Calculated properties

formula & space group & theory & result \\
\hline
BaCu3PaSe5 & C2/m & DFT (r2SCAN) & total magnetic moment per formula unit 0.00 μB \\
Ti$_{2}$VO$_{4}$ & Cc & hybrid DFT (HSE06) & net moment per formula unit 0.00 μB \\
CoPdGe & Pnma & DFT (r2SCAN) & total spin moment 0.82 μB per formula unit \\
MnCoB & Fmmm & DFT (r2SCAN) & total magnetic moment 1.88 μB/formula unit \\
VRhCoPt & Pmmm & DFT (PBEsol) & total magnetic moment per formula unit 0.59 μB \\
vacancy-ordered double perovskite cesium hexaiodostannate & - & r²SCAN+rVV10 & magnetic moment 0.00 μB per formula unit \\
Cs$_{2}$BeSiTe$_{4}$ & C2 & r²SCAN+rVV10 & magnetic moment 0.00 μB per formula unit \\
Hg$_{2}$GeS$_{4}$ & I$\bar{4}$ & r²SCAN+rVV10 & total magnetic moment 0.00 μB per formula unit \\